{"compound": "Gd2S3-type yttria", "method": "DFT-r2SCAN", "cell volume (20 atoms) [Å³]": 256.0, "volume per atom [Å³]": 12.80}
{"compound": "cobalt phosphoselenide", "space_group": "No. 198", "method": "PBEsol+U", "cell volume (12 atoms) [Å³]": 169.4}
{"compound": "RhNaSe2", "space_group": "No. 166", "method": "DFT-PBEsol", "cell volume (hexagonal axes, Z = 3) [Å³]": 240.9}
{"compound": "CdMgSe2", "space_group": "No. 115", "method": "DFT (LDA)", "cell volume [Å³]": 104.9, "number of formula units Z": 1}
{"compound": "Ga5PAs3Sb", "space_group": "No. 8", "method": "PET-MAD-S 1.6 (machine-learned potential)", "cell volume [Å³]": 467.6, "number of formula units Z": 2}
{"compound": "V3TaO8", "space_group": "No. 47", "method": "DFT-PBE", "cell volume [Å³]": 127.9, "number of atoms in the cell": 12}
{"compound": "CdSnSeTe", "space_group": "No. 160", "method": "rVV10", "cell volume (hexagonal axes, 12 atoms) [Å³]": 345.7, "volume per atom [Å³]": 28.81}
{"compound": "Mo7V5P4", "space_group": "No. 5", "method": "DFT-r2SCAN", "cell volume [Å³]": 441.6, "number of formula units Z": 2}